Computed values

According to r²SCAN, tetragonal La2PdGa10 in I4/mmm has an unscreened Drude plasma frequency ħω_p of 3.45 eV, a lowest principal unscreened plasma frequency of 2.30 eV, an energy of the lowest-lying plasmon of 13.69 eV, a −ε′/ε″ (633 nm) of 0.16, a solar absorptance α_s (opaque) of 36 % and a luminous transmittance T_lum for a 10 nm thin film of 16 %.